Simulation summary

Compound	Symmetry	Theory	Reuss bulk modulus B_R at 300 K (HSE06) [GPa]	HSE06 average coefficient of linear thermal expansion between 300 and 1000 K [ppm/K]	Average linear thermal expansion coefficient at 300 K (HSE06) [ppm/K]	Thermodynamic Grüneisen parameter at 300 K calculated with the HSE06 hybrid functional	Constant-pressure heat capacity C_p at 300 K (HSE06) [J/(mol K)]	(∂P/∂T)_V at 300 K (HSE06) [MPa/K]
PbGa2O4	Ama2	first-order quasi-harmonic phonons in HSE06 (with r2SCAN's k-mesh correction)	58.8	7.4	6.3	0.54	136.5	1.12